With r2SCAN meta-GGA, we obtain for orthorhombic TiIr3Zn2 in Cmmm a shear modulus of 109 GPa, a Young's modulus of 285 GPa, a Poisson ratio of 0.30, a density of 15.1 g/cm³, a hydrostatic bulk modulus of 241 GPa and a universal anisotropy index of 0.36.
With r2SCAN+rVV10, we obtain for RuO2(100) on Si3Ge(112) [diamond structure (110)] (remark: this method failed a lab check: work of separation) a work of separation of 2.96 J/m².
Calculations on monoclinic BaPd(SO4)2 in C2/m with r2SCAN meta-GGA yield a shear modulus of 13.6 GPa, a Young's modulus of 35.7 GPa, a Poisson ratio of 0.31, a density of 3.84 g/cm³, a hydrostatic bulk modulus of 21.1 GPa and a universal anisotropy index of 9.6.
With PBEsol+DMFT, we obtain for orthorhombic Nb2Pd in Fmmm a largest lasting moment of a d shell in the paramagnet of 0.098 μB, a largest instantaneous moment of a d shell of 1.743 μB and a mass enhancement of the quasiparticles of 1.107.
With r2SCAN+U, we obtain for cubic GdNi7O12 in Im-3 a net magnetic moment of 0.70 μB per atom.
With r2SCAN+rVV10 shifted to the HSE06 gap, we obtain for orthorhombic BaAl2Te4 in Cccm a refractive index at long wavelengths of 2.52, an electronic permittivity of 6.36, a refractive index at 589 nm of 2.72, a birefringence at long wavelengths of 0.157, a birefringence at 589 nm of 0.203 and an onset of direct absorption at 1 per μm of 3.30 eV.
Calculations on Si on Hf's site in amorphous HfSiO4 (mean over sites) with HSE06 hybrid DFT (remark: this method missed its lab check; a learned potential made the glass; only 1 of 6 sites gave a value) yield a vertical level above valence band (charge -1 to -2) of 5.98 eV and a vertical level below conduction band (charge -1 to -2) of 0.06 eV.
With r2SCAN+rVV10, we obtain for orthorhombic La3CoTe in Pnma a states at the Fermi level of 0.41 per eV per atom.
With r2SCAN+U, we obtain for orthorhombic CeAl2CmO6 in Imm2 a site moments (Ce) of -0.94 μB and a site moments (Cm) of 6.45 μB.
Calculations on triclinic TiAgF6 in P-1 (+1.5% (001) biaxial strain) with HSE06 hybrid DFT (remark: without LO-TO splitting) yield a highest zone-center phonon frequency of 659 cm⁻¹.
With r2SCAN+rVV10, we obtain for HoRh(110) on CdTe(110) (remark: this method failed a lab check: work of separation) a work of separation of 1.58 J/m².
With r2SCAN+rVV10, we obtain for amorphous Ge0.12Se0.29S0.59 (remark: a learned potential made the glass) a density of 2.903 g/cm³, a Young's modulus of 10.5 GPa, a mean coordination of 2.24, a mean bond length of 2.215 Å and a formation energy of -0.0311 eV/atom.
With r2SCAN meta-GGA, we obtain for cubic PbSn7(210) surface in P-43m a surface energy of 0.63 J/m².
Calculations on Fe3PtAs8 in P2/m with r2SCAN meta-GGA yield a bulk modulus of 110 GPa.
Calculations on monoclinic CuN4O10 in P2_1/m with r2SCAN+rVV10 shifted to the HSE06 gap yield an onset of direct absorption at 1 per μm of 3.42 eV, a theoretical onset above band gap of 0.01 eV, an onset of direct absorption at 10 per μm of 3.42 eV, a direct absorption at 589 nm of 0.00 per μm and an efficiency of an ideal solar cell 0.5 μm thick by direct absorption of 1.6 %.
Calculations on orthorhombic Ga2AlAs3 in F222 with HSE06 hybrid DFT yield a theoretical band gap of 0.00 eV.
With HSE06 hybrid DFT, we obtain for triclinic Fe3(P2O7)2 in P1 a theoretical least direct gap of 1.59 eV.
Calculations on TiAl3(101) on NiF2(101) with r2SCAN+rVV10 (remark: this method failed a lab check: work of separation) yield a work of separation of 1.71 J/m².
Calculations on orthorhombic Sc3Ni2Ga9 in Immm with r2SCAN meta-GGA yield a plasma frequency of 3.75 eV, a rms Fermi velocity of 5.01 ×10⁵ m/s, a resistivity times mean free path of 18.7 ×10⁻¹⁶ Ω m², a lowest plasma frequency of 2.47 eV, a highest plasma frequency of 4.28 eV and a resistivity times mean free path along best axis of 14.7 ×10⁻¹⁶ Ω m².
Calculations on cubic Mg3Cr2Si3O12 in Ia-3d with r2SCAN+U (remark: without LO-TO splitting) yield a highest zone-center phonon frequency of 1045 cm⁻¹.
With r2SCAN meta-GGA, we obtain for the (111) surface of VCoNiRh in Pmmm (ending in VCoNiRh over VCoNiRh) a work function of 4.98 eV.
With r2SCAN+SOC, we obtain for a neutral W vacancy (site 1 of 7) in Ta3W13 in Amm2 (32-atom cell) a density of states within about 0.4 eV of the Fermi level of 0.451 states/eV per atom.
Calculations on tetragonal K2VCl4 in I4/mmm with r2SCAN+U+rVV10 yield a formation energy of -1.97 eV per atom.
Calculations on tetragonal ZrRhCu2 in I4/mmm with r2SCAN meta-GGA yield an elastic constant (C11) of 244 GPa, an elastic constant (C12) of 160 GPa, an elastic constant (C13) of 132 GPa, an elastic constant (C33) of 214 GPa, an elastic constant (C44) of 93.1 GPa and an elastic constant (C66) of 16.4 GPa.
Calculations on monoclinic Ca2SbBr in C2/c with r2SCAN+rVV10 shifted to the HSE06 gap yield a theoretical onset above band gap of 0.38 eV, an onset of direct absorption at 10 per μm of 2.42 eV, a direct absorption at 589 nm of 3.2 per μm and an efficiency of an ideal solar cell 0.5 μm thick by direct absorption of 17.0 %.
Calculations on Sc(NH3)(NH2)F2 in P21/c with HSE06 hybrid DFT yield a theoretical least direct gap of 6.88 eV and a theoretical band gap with spin-orbit coupling of 6.84 eV.
With HSE06 hybrid DFT, we obtain for a substitutional Cr impurity at the Sc site in trigonal ScTiSbO6 in P-31c a transition level above valence band (0/-1) of 4.05 eV and a transition level below conduction band (0/-1) of 0.39 eV.
With M11, we obtain for Na2SrO2 in P-3m1 a theoretical band gap of 9.37 eV.
With r2SCAN meta-GGA, we obtain for a dilute Sn impurity in C14 TiFe2 (remark: it replaces Ti) a heat of solution at saturation of 0.13 eV and a change of volume of 3.6 Å³ per solute atom.
Calculations on C24H12B2N4S4 in P-1 with r2SCAN+rVV10 shifted to the HSE06 gap yield an onset of direct absorption at 10 per μm of 1.95 eV and an efficiency of an ideal solar cell 0.5 μm thick by direct absorption of 22.1 %.
With HSE06 hybrid DFT, we obtain for a ZnTe(100)/CuInTe2(001) junction, fit 2 (remark: not checked against measurements) a valence offset (film less substrate) of -0.51 eV and a conduction offset (film less substrate) of 0.69 eV.
Calculations on cubic Ni3GaN in Pm-3m with r2SCAN meta-GGA yield a density of 8.21 g/cm³, an energy above competing phases of 97 meV/atom, a cohesive energy of 4.48 eV/atom and a states at Fermi level of 0.31 per eV per atom.